Calculations on Cd<sub>2</sub>GeSe<sub>4</sub>(100) (space group I-42m) with r2SCAN yield a surface energy of 0.33 J/m².

With r2SCAN, we obtain for LaPtAl(001) (space group Pnma) (15.6 Å thick layer) (remark: doubtful: it includes the strain energy of another functional's geometry) a surface energy of 1.30 J/m².